Calculated properties

holmium nitride [Fm$\bar{3}$m, no. 225] by rVV10 -> lattice constant a 4.910 Å; vs experimental value: a = 4.875 Å (NaCl type)
C$_{2}$Cl$_{4}$N$_{3}$P [Cmcm, no. 63], -2% uniaxial strain along [001] by HSE06+D3 -> lattice constant a 7.287 Å, lattice constant b 12.91 Å, lattice constant c 8.591 Å, density 1.963 g/cm³, mean distance to the nearest neighbour 1.552 Å, shortest distance from Cl to its first shell of neighbours 1.720 Å